Calculated properties

According to HSE06, Ca3VN3 [Cmcm] has an electronic permittivity of 6.32, a refractive index of 2.51, a birefringence of 0.614, a reflectance below the gap of 0.186 and an electronic polarisability of 16.9 Å³ per formula unit.